Calculations on orthorhombic Ca1 N6 Ti4 (space group No. 63) with r2SCAN yield an ε(0) of 82.
With r²SCAN+rVV10, we obtain for orthorhombic Cu1 K1 S1 (space group No. 62) (at 300 K) a cubic anharmonic force as a percentage of the harmonic force at classical thermal displacements of 25, a percentage contribution of four-phonon processes to the scattering of heat-carrying phonons of 21 and a tunnelling contribution as a percentage of thermal conductivity of 9.
With r2SCAN, we obtain for Cs2LiScF6 (space group Fm-3m) a formation energy of -3.6 eV per atom.
Calculations on KLi2LaSb2 (space group P-3m1) with r²SCAN+rVV10 yield a formation energy of -1.0 eV per atom.
With r²SCAN+rVV10, we obtain for PdV2Se2S4 (space group C2/m) (remark: metallic, and in good metals electrons carry most of the heat) a Pugh ratio (K/G) of 1.85, a speed of sound (longitudinal) of 3.97 km/s, a shear wave velocity of 2.22 km/s, a mean sound velocity v_m of 2.47 km/s, a Debye temperature θ_D of 279 K and a minimum phonon thermal conductivity of 0.67 W/m-K.
With r2SCAN, we obtain for orthorhombic Al6 Au2 Ga1 (space group No. 71) a N(E_F) with SOC of 0.18 per eV per atom.
With r2SCAN, we obtain for trigonal Mo1 O6 Pa1 Sr1 (space group No. 163) a m_n* parallel to the (001) plane of 1.5 mₑ and a m_e* along c of 8.7 mₑ.
With r2SCAN, we obtain for monoclinic O6 Pb2 Sb1 Sc1 (space group No. 15) a density of states effective mass for electrons of 0.39 mₑ, a conduction band effective density of states N_c at 300 K of 6.1e+18 cm^-3, an energy separation to the next conduction band of 0.65 eV, a hole effective mass m_h* of 1.2 mₑ, an effective hole mass for density of states calculations of 3.0 mₑ and a N_v at 300 K of 1.3e+20 cm^-3.